| formula | space group | functional | remark | total magnetic moment [μB/formula unit] |
|---|---|---|---|---|
| Dy2PdGeO6 | P-4m2 | r²SCAN | 4f moments left out | 0.00 |
| AuCr2SbO4 | P3 | r²SCAN+U+rVV10 | - | 0.01 |
| La3Pd4 | R-3 | r²SCAN | - | 0.00 |
| ScIn22MoSe30S6 | Cm | r²SCAN+rVV10 | - | 0.00 |